First-principles data

| formula | space group | case | theory | remark | result |
|---|---|---|---|---|---|
| KPt2Se3 | R-3m, no. 166 | evaluated at temperature T = 600 K | r2SCAN+rVV10 | - | phononic part of the thermal conductivity for heat flow along the crystallographic a axis 2.3 W/(m K); κ_L along b 2.3 W/(m K); c-axis lattice thermal conductivity 0.49 W/(m K) |
| LaAlSe2 | Pm, no. 6 | evaluated at temperature T = 600 K | r²SCAN | - | lattice contribution to the thermal conductivity 2.8 W/(m K); isotopically pure lattice thermal conductivity 2.8 W/(m K); lattice thermal conductivity at a grain size of 100 nm 2.2 W/(m K); thermal diffusivity of the lattice 1.7 mm²/s; constant-volume volumetric heat capacity ρc_v 1.64 MJ/(m³ K); specific-heat-weighted anharmonic phonon linewidth in percent of frequency 2.4 |
| Sc4BCl6 | Pbam, no. 55 | evaluated at temperature T = 600 K | r²SCAN | metallic, and in good metals electrons carry most of the heat; the lattice part leaves out scattering by electrons, so may be too high | phononic part of the thermal conductivity for heat flow along the crystallographic a axis 1.1 W/(m K); κ_L along b 1.1 W/(m K); c-axis lattice thermal conductivity 4.6 W/(m K) |
| Cs2Al2O(PO4)2 | P-1 | at 300 K | r²SCAN | - | c-axis lattice thermal conductivity 0.75 W/(m K) |